We ran r2SCAN+D3(BJ) on C6H2Al2Cl2O4 (space group P-1, triclinic) and found that its unit cell volume is 197.5 Å³ and its number of atoms in the cell is 16.
We ran LDA on AgAlSSe (space group R3m, rhombohedral) and found that its unit cell volume (hexagonal axes) is 267.5 Å³ and its number of formula units Z is 3.
When Nb4FeSi (space group P4/mcc, tetragonal) is calculated with r2SCAN, the unit cell volume is 191.8 Å³, the number of atoms in the cell is 12 and the volume per atom is 15.98 Å³.
When Hf3GeN (space group Cmcm, orthorhombic) is calculated with r2SCAN, the unit cell volume is 322.4 Å³ and the number of atoms in the cell is 20.